DFT results

Task: estimate the PBEsol+DMFT result for MoAl [#227].
Answer: Sommerfeld parameter γ 1.408 mJ/(mol K²)

Task: estimate the PBEsol+DMFT result for V3Pt5 [#123].
Answer: Sommerfeld parameter γ 19.576 mJ/(mol K²)

Q: What does PBEsol+DMFT give for RhCo5 [#189]?
A: The Sommerfeld parameter γ is 81.12 mJ/(mol K²).

Task: estimate the PBEsol+DMFT result for NbPtSe2Te2 [P-3m1].
Answer: Sommerfeld parameter γ 8.430 mJ/(mol K²)

Q: What does PBEsol+DMFT give for TiVB2 [#6]?
A: The Sommerfeld parameter γ is 5.476 mJ/(mol K²).

Q: What does PBEsol+DMFT give for Co3Ni [#139]?
A: The Sommerfeld parameter γ is 77.20 mJ/(mol K²).

Q: What does PBEsol+DMFT give for V2Te [#139]?
A: The Sommerfeld parameter γ is 12.024 mJ/(mol K²).

Q: What does PBEsol+DMFT give for VCo4Ga3 [#65] (Cmmm order with 33% unlike pairs)?
A: The Sommerfeld parameter γ is 38.616 mJ/(mol K²).

Q: What does PBEsol+DMFT give for TaRu2In [#225]?
A: The Sommerfeld parameter γ is 0.820 mJ/(mol K²).

Q: What does PBEsol+DMFT give for Nb5Al [#65]?
A: The Sommerfeld parameter γ is 13.704 mJ/(mol K²).

Task: estimate the PBEsol+DMFT result for CrMn2Ni [#225].
Answer: Sommerfeld parameter γ 60.44 mJ/(mol K²)

Q: What does PBEsol+DMFT give for ScNbMnFe [#215]?
A: The Sommerfeld parameter γ is 16.772 mJ/(mol K²).

Task: estimate the PBEsol+DMFT result for LuCoIrGe2 [#119].
Answer: Sommerfeld parameter γ 5.685 mJ/(mol K²)

Task: estimate the PBEsol+DMFT result for Sc2PdZn [#123].
Answer: Sommerfeld parameter γ 5.900 mJ/(mol K²)

Q: What does PBEsol+DMFT give for Cr5Ga2C3 [#166]?
A: The Sommerfeld parameter γ is 32.11 mJ/(mol K²).

Q: What does PBEsol+DMFT give for ZrNb2CrC4 [R3m]?
A: The Sommerfeld parameter γ is 33.808 mJ/(mol K²).

Q: What does PBEsol+DMFT give for Ti5ZnGa2 [I4/mmm]?
A: The Sommerfeld parameter γ is 25.352 mJ/(mol K²).

Task: estimate the PBEsol+DMFT result for Co2CdGe2 [C2/m].
Answer: Sommerfeld parameter γ 11.475 mJ/(mol K²)

In experiments on unstrained Mo (Im-3m), the Sommerfeld coefficient is 1.83 mJ/(mol K²) (natural isotopic composition).
Task: estimate the PBEsol+DMFT result for Mo [Im-3m] (-1.6% biaxial strain in the (110) plane).
Answer: Sommerfeld parameter γ 1.509 mJ/(mol K²)

Task: estimate the PBEsol+DMFT result for the (001) face of TiMoSi [#62] (16.1 Å film).
Answer: Sommerfeld parameter γ 5.805 mJ/(mol K²)

Q: What does PBEsol+DMFT give for CaCo5 [#191] (+3.6% shear strain between [11-20] and [1-100])?
A: The Sommerfeld parameter γ is 117.12 mJ/(mol K²).

As measured, Fe (Im-3m) has a Sommerfeld coefficient of 4.98 mJ/(mol K²) (low temperature, low-temperature heat capacity).
Q: What does PBEsol+DMFT give for omega-Fe [P6/mmm]?
A: The Sommerfeld parameter γ is 25.78 mJ/(mol K²).

Task: estimate the PBEsol+DMFT result for Ti4GeB2P [#187].
Answer: Sommerfeld parameter γ 9.432 mJ/(mol K²)

Q: What does PBEsol+DMFT give for the (110) face of HfNbMn2 [#123] (6.5 Å film)?
A: The Sommerfeld parameter γ is 43.52 mJ/(mol K²).